DFT results

According to rVV10, an atomically thin sheet of monoclinic Pt3TaTeSe7 (Pm) (1-layer slab) has an energy of cleavage of 0.47 J/m2.

At the SevenNet-l3i5+D3(BJ) (machine-learned potential) level, a sheet of CaS2O6 (R3) (2 layers) shows an energy of cleavage of 0.17 J/m2.

According to rVV10, an atomically thin sheet of orthorhombic ordered W0.5Mo0.5S0.5Se1.5 (Pmc21) (2 monolayers) has an energy of cleavage of 0.48 J/m2.

At the LDA level, an atomically thin sheet of trigonal germanium phosphide (GeP) (P-3m1) (2 monolayers) shows an energy of cleavage of 0.49 J/m2.